Computed values

[rev-vdW-DF2] orthorhombic Al2PN (Amm2, #38): volume of the unit cell (8 atoms) = 121.4 Å³
[r²SCAN] orthorhombic Ca2MnGaO5 (Ima2, #46): volume of the unit cell = 439.2 Å³, number of formula units Z = 4
[HSE] orthorhombic Cd2SeTe (Pmc21, #26): volume of the unit cell = 256.6 Å³, number of formula units Z = 2
[r2SCAN+rVV10] hexagonal Cs3AgZnGaSb3 (P-6, #174): volume of the unit cell (Z = 1) = 326.6 Å³